{"compound": "Ba7Se5S", "space_group": "No. 63", "method": "r2SCAN+rVV10", "electron count per formula unit in the interstitial region": 0.16}
{"compound": "Sc12Cu6In", "space_group": "Im-3", "method": "r²SCAN", "electron count per formula unit in the interstitial region": 0.91}
{"compound": "Ce3Ni6Si2", "space_group": "No. 229", "method": "r²SCAN", "electron count per formula unit in the interstitial region": 0.03}
{"compound": "Sc9GaAl2", "space_group": "No. 123", "method": "r²SCAN", "electron count per formula unit in the interstitial region": 1.22}